First-principles data

Compound; Space group; Case; Functional; Remark; Mean electron effective mass [electron masses]
CrTiV2O10 (chromium titanium vanadium oxide); #115; -; r2SCAN+rVV10; -; 2.00
TiZnTeO6; #163; -; r2SCAN; -; 1.10
AlGa2B2As5; #8; (010) biaxial strain, ε = -1%; PBEsol; doubtful: the gap is so narrow that the bands may be inverted; 0.36
Sc4Zr3O12 (scandium zirconium oxide); #1; -; r2SCAN; -; 4.80
Tl2NiAsF6; P-1; -; r2SCAN+U; -; 4.10
Hg2NaO2Cl; #180; -; r2SCAN; -; 0.60
Sr3WO6 (strontium tungsten oxide); #225; cell parameters taken from Ba3WO6; r2SCAN; -; 0.85
BaMnGaF7 (barium manganese gallium fluoride); #15; -; r2SCAN+U; -; 0.55
SnPb2STe2; #156; -; r2SCAN+rVV10; -; 0.14
KBiVBr6 (potassium bismuth vanadium bromide); #163; -; r2SCAN+U+rVV10; -; 7.40
Ta-Ru-Au compound TaRuAu; #107; -; HSE06; -; 0.46
Rb3PmHo2Se6 (rubidium promethium holmium selenide); #12; -; r2SCAN+rVV10; -; 0.52
Mg3Sc2UN6 (magnesium scandium uranium nitride); #12; -; r2SCAN; -; 4.70
YCN2F; #63; -; r2SCAN; -; 0.60
SnRb2I2Cl2; #139; -; r2SCAN+rVV10; -; 0.34
Rb2NaFeO4 (rubidium sodium iron oxide); #5; -; r2SCAN+U; -; 20.00